monoclinic SrSCl [C2/m, #12] by r2SCAN+U => cell volume (Z = 4) 534.2 Å³, volume per atom 44.52 Å³
cubic YRu [Pm$\bar{3}$m, #221] by DFT (PBEsol) => unit cell volume (Z = 1) 37.73 Å³
β-HgS [F-43m] by PET-MAD-S 1.6+D3(BJ) (machine-learned potential) => volume of the conventional unit cell 205.7 Å³, number of atoms in the cell 8, volume per atom 25.71 Å³
trigonal selenium by r2SCAN+D3(BJ)+SOC => unit cell volume 81.36 Å³, number of atoms in the cell 3
rhombohedral Rb$_2$BrI [R$\bar{3}$m, #166] by DFT (PBEsol) => volume of the conventional unit cell (hexagonal axes) 530.1 Å³, number of atoms in the cell 12
orthorhombic YGa$_2$N$_3$ [Cmcm, #63] by DFT (PBEsol) => volume of the unit cell 276.3 Å³, number of formula units Z 4
Hf2Ti2BiSb [I4mm] by r2SCAN meta-GGA => unit cell volume 248.3 Å³, number of formula units Z 2, volume per atom 20.70 Å³
orthorhombic GaAl$_2$As$_3$ [Imm2, #44] by GFN1-xTB (tight binding) => unit-cell volume 269.3 Å³, number of formula units Z 2, volume per atom 22.44 Å³
VAu2Zn [P4/mmm] by r2SCAN meta-GGA => conventional cell volume 63.60 Å³, number of atoms in the cell 4
trigonal Ti$_3$C$_2$ [P$\bar{3}$m1, #164] by HSEsol+SOC => cell volume V (5 atoms) 58.27 Å³
GaAl4As4Sb [Cm] by optPBE-vdW => unit cell volume 501.8 Å³, number of formula units Z 2
Ir2ZrGa [P63/mmc] by DFT (PBE) => volume of the conventional unit cell (8 atoms) 136.6 Å³, volume per atom 17.08 Å³
monoclinic Mo$_4$Ru$_5$Ag [C2/m, #12] by r2SCAN meta-GGA => unit-cell volume 293.2 Å³, number of atoms in the cell 20
rhombohedral HgMgSeTe [R3m, #160] by PET-OMat-S (machine-learned potential) => conventional cell volume (hexagonal axes) 389.3 Å³, number of atoms in the cell 12, volume per atom 32.44 Å³
rhombohedral cadmium hafnate [R$\bar{3}$, #148] by r2SCAN meta-GGA => conventional cell volume (hexagonal axes, Z = 6) 394.1 Å³
orthorhombic Sn$_4$PbSi$_3$ [Pmm2, #25] by GFN1-xTB (tight binding) => cell volume V 237.0 Å³, number of formula units Z 1, volume per atom 29.63 Å³